r²SCAN run on hexagonal MgS [P63/mmc] finished: unit cell volume = 84.48 Å³, number of atoms in the cell = 4
r²SCAN run on davemaoite (CaSiO3) [Pm-3m] finished: unit cell volume = 45.55 Å³, number of formula units Z = 1, volume per atom = 9.110 Å³
GGA-PBE run on alpha-GdC2 finished: unit-cell volume (Z = 2) = 87.60 Å³
r²SCAN run on monoclinic Be2Zn2TeSe3 [Pm] finished: volume of the unit cell = 169.8 Å³, number of formula units Z = 1